crystal; space group; functional; remark; result
NaCl-type calcium selenide; -; DFT (PBEsol); -; cell volume V (Z = 4) 202.8 Å³
B4N3P; Amm2; rVV10; -; volume of the conventional unit cell (Z = 4) 344.1 Å³
K2UW3O12; R-3m; r2SCAN+U; -; "volume of the conventional unit cell (hexagonal axes) 877.5 Å³; number of formula units Z 3"
Au2Ca6N; P21/c; r2SCAN meta-GGA; -; "unit cell volume 492.3 Å³; number of atoms in the cell 18"
chromium gallium carbide MAX phase; P63/mmc; DFT (PBEsol); -; "cell volume V 85.92 Å³; number of formula units Z 2"
GeS7Sb4; P-3m1; HSE06+D3; -; cell volume (12 atoms) 267.8 Å³
Al3Ni5; Cmmm; r2SCAN meta-GGA; -; "volume of the unit cell 181.2 Å³; number of formula units Z 2"
chalcopyrite zinc tin nitride; -; r2SCAN meta-GGA; -; "unit cell volume 215.5 Å³; number of atoms in the cell 16; volume per atom 13.47 Å³"
Mn8Nb3Sn4Ta; Pm-3m; DFT (PBEsol); -; "conventional cell volume 227.4 Å³; number of atoms in the cell 16"
AsS3SbY4; P-6m2; DFT (PBEsol); -; "cell volume 227.3 Å³; number of atoms in the cell 9"
AsPaSe; P4/nmm; DFT (PBEsol); -; "unit-cell volume (Z = 2) 128.6 Å³; volume per atom 21.43 Å³"
K3RbS4Se; R3m; DFT (PBE); -; "cell volume V (hexagonal axes) 877.6 Å³; number of atoms in the cell 27; volume per atom 32.50 Å³"
BaInLiS3; Cmcm; vdW-DF3-opt2; -; unit-cell volume (Z = 4) 528.5 Å³
As2BeCa2; Ibam; r2SCAN+rVV10; -; "volume of the conventional unit cell 431.0 Å³; number of formula units Z 4; volume per atom 21.55 Å³"
NiPt; P3m1; MEAM (force field); -; volume of the conventional unit cell (6 atoms) 79.45 Å³
I6TeTl2; P21/c; vdW-DF3-opt2; -; "conventional cell volume (Z = 2) 714.1 Å³; volume per atom 39.67 Å³"
sodium fluoride; P63/mmc; DFT (PBEsol); -; volume of the conventional unit cell (4 atoms) 60.16 Å³
I6Rb2Se; Fm-3m; DFT-LDA; -; conventional cell volume (Z = 4) 1305 Å³
ordered Zr0.5Ti1.5Sb; P-3m1; r2SCAN meta-GGA; -; unit-cell volume (6 atoms) 115.2 Å³
ScAgCuIn; F-43m; SG4; -; "volume of the conventional unit cell (Z = 4) 277.4 Å³; volume per atom 17.34 Å³"
SrMgF4; Cmc21; r2SCAN+rVV10; -; unit cell volume (24 atoms) 313.7 Å³
KAcSn2Se4; I4/mmm; PET-MAD-S 1.6 (machine-learned potential); -; "unit-cell volume 483.7 Å³; number of formula units Z 2"
zinc metatitanate; P-1; r2SCAN meta-GGA; -; unit cell volume (Z = 2) 141.1 Å³
AlGaIn2N4; Cmmm; DFT (PBEsol); -; "cell volume V 177.9 Å³; number of formula units Z 2; volume per atom 11.12 Å³"
BeCsS3V; P21/m; HSE06 hybrid DFT; -; "conventional cell volume 273.4 Å³; number of formula units Z 2; volume per atom 22.78 Å³"
AlGaInS6Sc; R3; PET-OMAD-S+D3(BJ) (machine-learned potential); -; volume of the unit cell (hexagonal axes, Z = 3) 564.5 Å³
TiNb2Fe2Pd; I4mm; MACE-MPA-0 (machine-learned potential); -; volume of the conventional unit cell (Z = 4) 355.2 Å³
AuSe; C2/m; SCAN; -; "volume of the conventional unit cell (Z = 4) 197.8 Å³; volume per atom 24.72 Å³"
Co5Mn3Pt2; P3m1; DFT (PBEsol); doubtful; unit-cell volume (10 atoms) 114.2 Å³
CdSe7Y4; Cm; PET-OMat-S (machine-learned potential); -; unit cell volume (24 atoms) 622.7 Å³
Li2TcF6; P-3m1; DFT (PBEsol); -; unit-cell volume (9 atoms) 149.0 Å³
β-BiCsS2; -; r2SCAN+rVV10; -; "volume of the unit cell (Z = 4) 531.8 Å³; volume per atom 33.24 Å³"